HSEsol gives orthorhombic Cs2AgVS4 (Fddd) a unit cell volume (Z = 8) of 1938 Å³. r2SCAN meta-GGA predicts that sudburyite (palladium antimonide) (P63/mmc) has a unit cell volume of 82.52 Å³ and a number of atoms in the cell of 4. vdW-DF-C09 predicts that cubic MgAg2Sc (Fm-3m) has a unit cell volume of 295.1 Å³, a number of formula units Z of 4 and a volume per atom of 18.45 Å³. r2SCAN meta-GGA gives triclinic SrSn3Nb8O24 (P1) a unit cell volume of 469.1 Å³ and a number of formula units Z of 1. r2SCAN+SOC predicts that AuMg5 (P-62m) has a unit cell volume (Z = 1) of 118.5 Å³ and a volume per atom of 19.75 Å³. r2SCAN+rVV10 predicts that monoclinic GdBi3O6 (Cm) has a unit cell volume (80 atoms) of 1350 Å³ and a volume per atom of 16.88 Å³. DFT (PBEsol) gives trigonal GaAl3N3As (P3m1) a unit cell volume (Z = 1) of 104.7 Å³. HSE06 hybrid DFT predicts that orthorhombic TaNb2W2Mo (Cmmm) has a unit cell volume (12 atoms) of 199.1 Å³ and a volume per atom of 16.60 Å³. PET-OMat-S (machine-learned potential) gives tetragonal NdPt2Si2 (I4/mmm) a unit cell volume of 179.4 Å³, a number of atoms in the cell of 10 and a volume per atom of 17.94 Å³. rMS-RPBEl predicts that trigonal InB2NSb2 (P3m1) has a unit cell volume (6 atoms) of 107.8 Å³. HSE06 hybrid DFT gives WZnAl2 (Fmmm) a unit cell volume of 234.5 Å³ and a number of formula units Z of 4. r2SCAN+rVV10 predicts that CoPtGa2Te6 (P-31m) has a unit cell volume (Z = 1) of 251.5 Å³ and a volume per atom of 25.15 Å³.